DFT results

compound; space group; method; result
ReAlSi; #107; PBEsol; "unit cell volume 80.46 Å³; number of atoms in the cell 6"
MgV2O5; #63; r2SCAN+U; "unit cell volume 404.5 Å³; number of formula units Z 4"
GaB2N3; #12; LDA; "unit cell volume 246.5 Å³; number of formula units Z 4; volume per atom 10.27 Å³"
Ni2AlSe2; #139; WC; "unit cell volume 166.7 Å³; number of atoms in the cell 10"